Calculated properties

At the HSE06, with the vacuum from r2SCAN+rVV10 level, the (010) facet of Rb₂Na₂In₂O₃ [P1̄] shows a surface ionisation potential at the HSE06 level of 1.83 eV and an E_vac − EC (HSE06) of 0.92 eV.

At the HSE06, with the vacuum from r2SCAN+rVV10 level, the (001) facet of Zn₂P₂SeS₅ [P1̄] shows a surface ionisation potential at the HSE06 level of 6.46 eV and an E_vac − EC (HSE06) of 3.39 eV.